Computed values

Calculations on C12H8F6O3 in P-1 with r²SCAN+rVV10 yield an electrons per atom (filled shells, C 2p) of 2.4, a band centre from the valence band top (filled shells, C 2p) of -5.61 eV, an electrons per atom (filled shells, H 1s) of 0.6, a band centre from the valence band top (filled shells, H 1s) of -5.80 eV, an electrons per atom (filled shells, O 2p) of 4.3 and a band centre from the valence band top (filled shells, O 2p) of -4.87 eV. Calculations on SrMg2BiSb in P3m1 with r²SCAN + SOC (remark: The undoped crystal's own electrons and holes change the coefficient by 10 μV/K or more up to 10¹⁸ per cm³ at 900 K, and the second set's often at heavier doping and lower temperature too. Those values hang on the gap, and on giving electrons and holes the same relaxation time. r2SCAN usually makes a gap too narrow. HSE06 gives these bands a gap of 0.86 eV) yield a undoped conductivity over relaxation time (600 K) of 0.0036 ×10¹⁸ per Ω m s and a undoped conductivity over relaxation time (900 K) of 0.084 ×10¹⁸ per Ω m s. Calculations on UCuSn in P63/mmc with r2SCAN meta-GGA yield a nearest neighbours (Cu–Sn) of 2.63 Å and a nearest neighbours (U–Cu) of 3.24 Å. With r²SCAN+rVV10 shifted to the HSE06 gap, we obtain for C12H9BrClN3O4 in P-1 an onset of direct absorption at 1 per μm of 2.94 eV, a calculated onset above band gap of 0.02 eV, an onset of direct absorption at 10 per μm of 3.40 eV, a direct absorption at 589 nm of 0.00 per μm and an efficiency of an ideal solar cell 0.5 μm thick by direct absorption of 3.0 %. With r²SCAN+rVV10, we obtain for Na(110)/NiGe(210) a work of separation of 1.53 J/m², a work of adhesion (at most twice the metal's surface energy) of 0.53 J/m², a contact angle of 0 degrees and a spacing of 1.67 Å. Calculations on p-type carriers in CaAl2Si2-type BaMg₂As₂ with r²SCAN + SOC yield a Seebeck coefficient at 900 K (doping 1e+18 per cm³) of 682 μV/K, a Seebeck coefficient at 900 K (doping 1e+19 per cm³) of 487 μV/K, a Seebeck coefficient at 900 K (doping 1e+20 per cm³) of 296 μV/K and a Seebeck coefficient at 900 K (doping 1e+21 per cm³) of 142 μV/K. Calculations on C₁₀H₈N₂S in P1̄, #2 with HSE06 hybrid DFT yield a calculated band gap of 4.01 eV. With r²SCAN+rVV10, we obtain for BiCu₂O₄ in I4₁/a, #88 an energy of formation of -1.00 eV/atom.